DFT results

At the vdW-DF3-opt1 level, Cs4BeAsP (space group R3m) shows a cell volume V (hexagonal axes, Z = 3) of 830.5 Å³.